Calculated properties

Compound	Space group	Theory	Remark	Mixing enthalpy with respect to R3m CdHgZn2S4 and R3m CdHgZn2Se4 [meV per atom]
Cd2Hg2Zn4SeS7	Pm, #6	ωB97X	doubtful: it includes the strain energy of another functional's geometry	-0.520